Simulation summary

* Zn4Sb2Te3 (P21212): r2SCAN+rVV10 density 5.54 g/cm^3, signed distance to the hull of all other phases (positive above) 35 meV/atom, crystal binding energy relative to isolated atoms 2.54 eV per atom
* HfZrAl<sub>5</sub>Si (Imm2): DFT (r2SCAN) density 5.39 g/cm^3, signed distance to the hull of all other phases (positive above) 52 meV/atom, crystal binding energy relative to isolated atoms 4.76 eV per atom, N(E<sub>F</sub>) 0.27 per eV per atom
* SrFe<sub>2</sub>Si<sub>2</sub> (I4/mmm): DFT (r2SCAN) density 4.91 g/cm^3, signed distance to the hull of all other phases (positive above) 103 meV/atom, crystal binding energy relative to isolated atoms 4.35 eV per atom, N(E<sub>F</sub>) 0.42 per eV per atom
* rock-salt ZrO (Fm-3m): DFT (r2SCAN) density 7.44 g/cm^3, crystal binding energy relative to isolated atoms 6.69 eV per atom, N(E<sub>F</sub>) 0.445 per eV per atom
* CuGa<sub>2</sub>AsSe<sub>2</sub> (I-4m2): r2SCAN+rVV10 density 5.52 g/cm^3, signed distance to the hull of all other phases (positive above) 13 meV/atom, crystal binding energy relative to isolated atoms 3.62 eV per atom
* InAlSn (P3): DFT (r2SCAN) density 5.39 g/cm^3, crystal binding energy relative to isolated atoms 3.05 eV per atom, N(E<sub>F</sub>) 0.29 per eV per atom
* Si<sub>2</sub>Se (Cmcm): DFT (r2SCAN) density 3.17 g/cm^3, signed distance to the hull of all other phases (positive above) 58 meV/atom, crystal binding energy relative to isolated atoms 4.16 eV per atom
* amorphous Ge<sub>24</sub>Te<sub>11</sub>Se<sub>65</sub>: r2SCAN+rVV10 (remark: a learned potential made the glass) density 4.344 g/cm^3, Young modulus 13.899 GPa, mean coordination number 2.510, average bond distance 2.416 Å, ΔE<sub>form</sub> -0.129 eV per atom
* Hf3Te5 (C2/m): r2SCAN+rVV10 density 8.47 g/cm^3, signed distance to the hull of all other phases (positive above) -2 meV/atom, crystal binding energy relative to isolated atoms 5.02 eV per atom, N(E<sub>F</sub>) 0.36 per eV per atom
* CsSc<sub>3</sub>ZrS<sub>6</sub> (P2<sub>1</sub>/m): DFT (r2SCAN) density 3.35 g/cm^3, signed distance to the hull of all other phases (positive above) 53 meV/atom, crystal binding energy relative to isolated atoms 5.34 eV per atom, N(E<sub>F</sub>) 0.26 per eV per atom
* YInN<sub>2</sub> (P3m1): DFT (r2SCAN) density 6.27 g/cm^3, signed distance to the hull of all other phases (positive above) 103 meV/atom, crystal binding energy relative to isolated atoms 4.95 eV per atom
* CuInGeSe<sub>4</sub> (I-4): r2SCAN+rVV10 density 5.35 g/cm^3, signed distance to the hull of all other phases (positive above) -4 meV/atom, crystal binding energy relative to isolated atoms 3.54 eV per atom
* cubic Laves phase SrRh<sub>2</sub>: r2SCAN+rVV10 density 8.68 g/cm^3, signed distance to the hull of all other phases (positive above) -70 meV/atom, crystal binding energy relative to isolated atoms 4.77 eV per atom, N(E<sub>F</sub>) 0.77 per eV per atom; vs observed: density = 8.605 g/cm³ (Cu2Mg type (C15))
* PbZrO3 (Cm): DFT (r2SCAN) density 7.89 g/cm^3; vs observed: PbZrO3 (Pbam): density = 8.3 g/cm³
* CaMnSi<sub>2</sub>O<sub>6</sub> (R-3): hybrid DFT (HSE06) density 3.207 g/cm^3, mean nearest-neighbour distance 1.714 Å, lattice parameter along the a axis 5.261 Å, lattice parameter c 16.02 Å, Si–neighbour distance averaged over the 3 closest atoms 1.572 Å; vs observed: CaMnSi2O6 (johannsenite, C2/c): density = 3.45 g/cm³
* CuGaSeS (I2<sub>1</sub>2<sub>1</sub>2<sub>1</sub>): DFT (r2SCAN) density 5.04 g/cm^3, signed distance to the hull of all other phases (positive above) 8 meV/atom, crystal binding energy relative to isolated atoms 3.69 eV per atom
* wolframite-type indium vanadate (P2/c): DFT (r2SCAN) density 5.79 g/cm^3, signed distance to the hull of all other phases (positive above) 57 meV/atom, crystal binding energy relative to isolated atoms 5.30 eV per atom; vs observed: InVO4 (phase not stated): density = 4.61 g/cm³ (crystalline phase)
* Ti<sub>3</sub>WN<sub>6</sub> (P-1): DFT (r2SCAN) density 5.05 g/cm^3, crystal binding energy relative to isolated atoms 6.28 eV per atom, N(E<sub>F</sub>) 0.35 per eV per atom
* ErFeIr (Imma): DFT (r2SCAN) density 13.62 g/cm^3, signed distance to the hull of all other phases (positive above) 9 meV/atom, N(E<sub>F</sub>) 0.52 per eV per atom
* amorphous Ge<sub>36</sub>Si<sub>27</sub>Te<sub>21</sub>Se<sub>16</sub>: r2SCAN+rVV10 (remark: a learned potential made the glass) density 4.536 g/cm^3, Young modulus 46.870 GPa, mean coordination number 3.247, average bond distance 2.477 Å, ΔE<sub>form</sub> 0.018 eV per atom
* HfTiRu<sub>2</sub> (Fm-3m): DFT (r2SCAN) density 11.35 g/cm^3, signed distance to the hull of all other phases (positive above) 35 meV/atom, crystal binding energy relative to isolated atoms 6.73 eV per atom, N(E<sub>F</sub>) 0.16 per eV per atom
* Ca<sub>2</sub>Ag<sub>2</sub>SiO<sub>5</sub> (Ama2): DFT (r2SCAN) density 4.38 g/cm^3, signed distance to the hull of all other phases (positive above) 34 meV/atom, crystal binding energy relative to isolated atoms 5.22 eV per atom
* C15 ScAl<sub>2</sub> (Fd-3m): DFT (r2SCAN) density 3.05 g/cm^3, signed distance to the hull of all other phases (positive above) -51 meV/atom, crystal binding energy relative to isolated atoms 4.27 eV per atom, N(E<sub>F</sub>) 0.57 per eV per atom; vs observed: density = 3.017 g/cm³ (X-ray density)
* InAsS<sub>3</sub> (C2/m): r2SCAN+D3(BJ) density 4.211 g/cm^3, mean nearest-neighbour distance 2.439 Å, lattice parameter along the a axis 18.91 Å, cell parameter along the b axis 3.808 Å, lattice parameter c 6.275 Å, lattice parameter β (conventional cell) 93.29 °
* iron disilicide (P4<sub>2</sub>/mnm): DFT (r2SCAN) density 4.274 g/cm^3, mean nearest-neighbour distance 2.212 Å, lattice parameter along the a axis 5.588 Å, lattice parameter c 2.788 Å, Si-site bond length averaged over the 3 nearest neighbours 2.223 Å; vs observed: FeSi2 (Cmce): density = 4.75 g/cm³ (pycnometry)
* LuTi<sub>2</sub>N (Cmmm): DFT (r2SCAN) density 7.40 g/cm^3, signed distance to the hull of all other phases (positive above) 132 meV/atom, crystal binding energy relative to isolated atoms 5.58 eV per atom, N(E<sub>F</sub>) 0.86 per eV per atom
* amorphous In<sub>18</sub>As<sub>44</sub>S<sub>38</sub>: r2SCAN+rVV10 (remark: a learned potential made the glass) density 4.38 g/cm^3
* Sc<sub>4</sub>Sb<sub>2</sub>PSe (P4/mmm): DFT (r2SCAN) density 4.898 g/cm^3, mean nearest-neighbour distance 2.826 Å, lattice parameter along the a axis 5.652 Å, lattice parameter c 5.659 Å, Sb-site bond length averaged over the 6 nearest neighbours 2.827 Å
* Ni3GaAs3 (P-1): r2SCAN+rVV10 density 7.61 g/cm^3, signed distance to the hull of all other phases (positive above) 87 meV/atom, crystal binding energy relative to isolated atoms 4.12 eV per atom, N(E<sub>F</sub>) 0.44 per eV per atom
* ErHf<sub>2</sub>Sn (Cmcm): DFT (r2SCAN) density 11.48 g/cm^3, signed distance to the hull of all other phases (positive above) 254 meV/atom, N(E<sub>F</sub>) 0.77 per eV per atom
* ZnMnCr<sub>4</sub>S<sub>8</sub> (F-43m): DFT (r2SCAN) density 3.83 g/cm^3, crystal binding energy relative to isolated atoms 4.11 eV per atom
* amorphous (SnO<sub>2</sub>)<sub>0.8</sub>(GeO<sub>2</sub>)<sub>0.14</sub>(ZnO)<sub>0.06</sub>: r2SCAN+rVV10 (remark: a learned potential made the glass) density 6.14 g/cm^3